{"formula": "Ba2Zn2In", "sg": "Cmmm", "xc": "r²SCAN", "unscreened intraband plasma energy [eV]": 3.88, "lowest principal unscreened plasma frequency [eV]": 2.54, "lowest plasmon energy [eV]": 9.46, "Q_LSP (−ε′/ε″) at 633 nm": 0.60, "solar absorptance of an opaque sample [%]": 37, "luminous transmittance of a 10 nm thick film [%]": 35}
{"formula": "BaAu2As2", "sg": "P21/m", "xc": "r²SCAN", "unscreened intraband plasma energy [eV]": 3.69, "lowest principal unscreened plasma frequency [eV]": 2.24, "lowest plasmon energy [eV]": 11.95, "solar absorptance of an opaque sample [%]": 49, "luminous transmittance of a 10 nm thick film [%]": 37, "hyperbolic bandwidth [eV]": 0.00}
{"formula": "Hf3SnB", "sg": "#63", "xc": "r²SCAN", "unscreened intraband plasma energy [eV]": 4.16, "lowest principal unscreened plasma frequency [eV]": 2.90, "lowest plasmon energy [eV]": 17.82, "solar absorptance of an opaque sample [%]": 49, "luminous transmittance of a 10 nm thick film [%]": 27, "hyperbolic bandwidth [eV]": 0.00}
{"formula": "Sc5Mg2Cu2In", "sg": "#127", "xc": "r²SCAN", "unscreened intraband plasma energy [eV]": 3.06, "lowest principal unscreened plasma frequency [eV]": 2.01, "lowest plasmon energy [eV]": 12.34, "Q_LSP (−ε′/ε″) at 633 nm": 0.07, "solar absorptance of an opaque sample [%]": 43, "luminous transmittance of a 10 nm thick film [%]": 29}
{"formula": "CaMg4Zn", "sg": "Pmma", "xc": "r²SCAN", "unscreened intraband plasma energy [eV]": 4.96, "lowest principal unscreened plasma frequency [eV]": 3.78, "lowest plasmon energy [eV]": 10.60, "Q_LSP (−ε′/ε″) at 633 nm": 1.3, "solar absorptance of an opaque sample [%]": 23, "luminous transmittance of a 10 nm thick film [%]": 23}
{"formula": "La2NiGa3", "sg": "#69", "xc": "r²SCAN", "unscreened intraband plasma energy [eV]": 2.98, "lowest principal unscreened plasma frequency [eV]": 2.61, "lowest plasmon energy [eV]": 12.81, "solar absorptance of an opaque sample [%]": 44, "luminous transmittance of a 10 nm thick film [%]": 34, "hyperbolic bandwidth [eV]": 0.00}
{"formula": "L12 NiPd3", "xc": "r²SCAN", "unscreened intraband plasma energy [eV]": 6.60, "lowest plasmon energy [eV]": 7.70, "Q_LSP (−ε′/ε″) at 633 nm": 1.0, "solar absorptance of an opaque sample [%]": 25, "luminous transmittance of a 10 nm thick film [%]": 24, "mean imaginary dielectric constant ε₂ due to interband transitions at wavelengths of 800 to 2500 nm": 41}
{"formula": "Zr2Cu2Ga", "sg": "P4/mbm", "xc": "r²SCAN", "unscreened intraband plasma energy [eV]": 3.00, "lowest principal unscreened plasma frequency [eV]": 2.33, "lowest plasmon energy [eV]": 15.46, "solar absorptance of an opaque sample [%]": 41, "luminous transmittance of a 10 nm thick film [%]": 21, "hyperbolic bandwidth [eV]": 0.00}
{"formula": "Hf2Zr", "sg": "#63", "xc": "r²SCAN", "unscreened intraband plasma energy [eV]": 3.83, "lowest principal unscreened plasma frequency [eV]": 3.21, "lowest plasmon energy [eV]": 16.74, "solar absorptance of an opaque sample [%]": 41, "luminous transmittance of a 10 nm thick film [%]": 16, "hyperbolic bandwidth [eV]": 0.00}
{"formula": "MgHfNb2N4", "sg": "P2/m", "xc": "r²SCAN", "unscreened intraband plasma energy [eV]": 5.61, "lowest principal unscreened plasma frequency [eV]": 3.59, "lowest plasmon energy [eV]": 2.49, "width of the transparent region above the plasmon frequency [eV]": 0.00, "Q_LSP (−ε′/ε″) at 633 nm": 0.35, "solar absorptance of an opaque sample [%]": 37}
{"formula": "La2Rh4Ge3", "sg": "#64", "xc": "r²SCAN", "unscreened intraband plasma energy [eV]": 2.55, "lowest principal unscreened plasma frequency [eV]": 2.11, "lowest plasmon energy [eV]": 14.25, "solar absorptance of an opaque sample [%]": 45, "luminous transmittance of a 10 nm thick film [%]": 22, "hyperbolic bandwidth [eV]": 0.00}
{"formula": "LaIrPd", "sg": "Imma", "xc": "r²SCAN", "unscreened intraband plasma energy [eV]": 3.46, "lowest principal unscreened plasma frequency [eV]": 3.16, "lowest plasmon energy [eV]": 10.73, "Q_LSP (−ε′/ε″) at 633 nm": 0.16, "solar absorptance of an opaque sample [%]": 41, "luminous transmittance of a 10 nm thick film [%]": 21}